r²SCAN gives the (201) surface plane of Ni$_3$B (Pnma, orthorhombic) (nonmagnetic calculation) a work function of 5.05 eV. PET-MAD-S 1.6 (machine-learned potential) gives MgAg$_2$GeSe$_4$ (I$\bar{4}$, tetragonal) (+0.8% uniaxial strain parallel to [100]) a min. optical phonon freq. at Γ (imag. as negative) of 22.28 1/cm. PBEsol predicts that Ir$_2$CuAl$_4$ (R$\bar{3}$m, rhombohedral) (sheared by +1.5% between the [1$\bar{1}$00] and [11$\bar{2}$0] axes) has a min. optical phonon freq. at Γ (imag. as negative) of 68.65 1/cm. r²SCAN+U gives KCuFe(PO4)2 (P21/c) a heat of formation of -2.18 eV atom⁻¹. r²SCAN+U predicts that Ca$_2$CoTiO$_6$ (P2$_1$/c, monoclinic) has an elastic stiffness constant C$_{11}$ of 312 GPa, an elastic stiffness constant C$_{12}$ of 134 GPa, an elastic stiffness constant C$_{13}$ of 137 GPa, an elastic stiffness constant C$_{22}$ of 307 GPa, an elastic stiffness constant C$_{23}$ of 119 GPa and an elastic stiffness constant C$_{33}$ of 324 GPa. r²SCAN predicts that Pd6AgBi2 (C2/m) has an abs. cross section per particle volume (small sphere in water, 400–700 nm) of 18 μm²/μm³ and an abs. cross section per particle volume (small sphere in water, 700–1350 nm) of 5.3 μm²/μm³. r²SCAN+rVV10 predicts that Li$_3$YPu$_2$Te$_6$ (C2/m, monoclinic) has a m$_e$* (DOS) of 13 m_0, an effective density of states in the conduction band at 300 K of 1.1e+21 cm⁻³, an E(next same-spin CB) − E(lowest CB) of 0.00 eV, a m$_h$* of 0.71 m_0, a m$_h$* (DOS) of 0.84 m_0 and a N$_v$ at 300 K of 1.9e+19 cm⁻³. r²SCAN gives SrAgRhF6 (P312) a shortest Rh–F bond length of 1.99 Å, a shortest Ag–F bond length of 2.40 Å and a shortest Sr–F bond length of 2.45 Å.